Crystal	Space group	Method	Eu 5d electron count per atom (filled states)	Eu 5d-band center vs. E$_{F}$ (occupied states) [eV]	Eu 4f electron count per atom (filled states)	Eu 4f-band center vs. E$_{F}$ (occupied states) [eV]	Zn 3d electron count per atom (filled states)	Zn 3d-band center vs. E$_{F}$ (occupied states) [eV]
orthorhombic SnZnEu	Pnma, No. 62	r²SCAN	1.8	-3.04	6.9	-0.40	10	-7.75